Calculated properties

* W3Mn3B4 [#38]: GGA-PBEsol (remark: other calculations of this phase find no net moment) magnetic moment 4.66 μB/formula unit
* RhGeTe [#14]: r2SCAN meta-GGA magnetic moment 0.00 μB/formula unit
* TiVI6 [#162]: PBEsol+SOC (remark: not the ground state) magnetic moment 2.72 μB/formula unit
* MgSc7In23TcS48 [#146]: r2SCANh (remark: the magnetic order is undecided) magnetic moment 3.00 μB/formula unit
* AgSb2Te4 [R3m]: r2SCAN+rVV10 magnetic moment 0.00 μB/formula unit
* cubic perovskite LaFeO3: r2SCAN meta-GGA (remark: another spin order may be lower) magnetic moment 4.25 μB/formula unit
* RhCo3 [Cmmm]: GGA-PBEsol (remark: another spin order may be lower) magnetic moment 5.76 μB/formula unit
* Li4MoO5 [#87]: r2SCAN meta-GGA magnetic moment 0.00 μB/formula unit
* Mn3Ga [P4mm]: r2SCAN meta-GGA magnetic moment 0.00 μB/formula unit
* Ag8MnGa7O16 [#12]: r2SCAN meta-GGA (remark: the magnetic order is undecided) magnetic moment 4.00 μB/formula unit
* Mo2O5 [#15]: r2SCAN+U magnetic moment 0.00 μB/formula unit
* CsCdZn3Ga3Al2Te3Se9 [#1]: r2SCAN+rVV10 magnetic moment 0.00 μB/formula unit
* Mo2VTe6 [#12]: rev-vdW-DF2 (remark: other calculations of this phase find no net moment) magnetic moment 1.60 μB/formula unit
* LaRuCo2 [C2/m]: r2SCAN meta-GGA (remark: another spin order may be lower) magnetic moment 3.03 μB/formula unit
* Ba2ScSn2 [#65]: r2SCAN meta-GGA magnetic moment 0.00 μB/formula unit
* Rb2CaFeH6 [#225]: GGA-PBE magnetic moment 0.00 μB/formula unit